When interstitial H in CdInSbTe (R3m) is calculated with DFT-HSE06, the (+/0) level relative to the valence band maximum is 0.81 eV and the (+/0) level's depth below the conduction band minimum is 0.00 eV.
When ordered TiTe0.5S1.5 (Pm) is calculated with r2SCAN+rVV10, the density of states at the Fermi level with spin-orbit coupling is 0.24 per eV per atom.
When a random solid solution of Cu2ZnSn0.375Ge0.625S4 (Pmn21) is calculated with DFT-HSE06, the calculated E_g^SOC is 1.54 eV and the calculated band gap bowing parameter is 0.11 eV.
When Cd2Mg4S5Se (P3m1) (+3% shear strain between [11-20] and [0001]) is calculated with MS0, the electron effective mass m* is 0.29 m0.